Computed values

CsLaCdTe3 (Cmcm) by r2SCAN+rVV10 -> net magnetic moment 0.00 μB/formula unit
hexagonal intermetallic V₅Pd (P6₃22, hexagonal) by PBE -> magnetic moment 0.00 μB/formula unit